We ran r2SCAN on Co6Ga5 (C2/m) and found that its Js is 0.69 T and its electron spin polarisation at εF is -10 %.